Calculated properties

Crystal & Symmetry & Method & Result \\
\hline
TiMoC$_2$ & No. 194 & r2SCAN & volume of the conventional unit cell 80.72 Å³; number of atoms in the cell 8; volume per atom 10.09 Å³ \\
Y$_2$Zn$_2$Si$_3$ & No. 63 & r2SCAN & volume of the conventional unit cell (28 atoms) 510.7 Å³ \\
wurtzite indium phosphide & - & GFN1-xTB (tight binding) & volume of the conventional unit cell 106.8 Å³; number of formula units Z 2 \\
Sr$_2$ZrHfO$_6$ & No. 99 & PBEsol & volume of the conventional unit cell 139.8 Å³; number of formula units Z 1 \\
Pr$_{12}$Ni$_6$Sb & No. 204 & r2SCAN & volume of the conventional unit cell (Z = 2) 1040 Å³ \\
GdPd$_5$Ag$_2$ & No. 71 & r2SCAN & volume of the conventional unit cell 267.8 Å³; number of atoms in the cell 16 \\
Ni$_3$GaSn$_2$ & No. 191 & r2SCAN & volume of the conventional unit cell 96.78 Å³; number of formula units Z 1; volume per atom 16.13 Å³ \\
Mn$_3$Ga$_2$Al$_{10}$ & No. 8 & PBE & volume of the conventional unit cell (Z = 2) 437.4 Å³ \\
C15 HfFe$_2$ & No. 227 & r2SCAN & volume of the conventional unit cell (24 atoms) 347.5 Å³ \\
Bi2ThO4Cl2 & I4/mmm & r2SCAN & volume of the conventional unit cell (Z = 2) 317.2 Å³; volume per atom 17.62 Å³ \\
CaV2PdO8 & P-3 & r2SCAN & volume of the conventional unit cell 160.0 Å³; number of atoms in the cell 12; volume per atom 13.33 Å³ \\
MnCo$_2$Ru$_3$ & No. 38 & SevenNet-l3i5 (machine-learned potential) & volume of the conventional unit cell 151.1 Å³; number of atoms in the cell 12; volume per atom 12.59 Å³ \\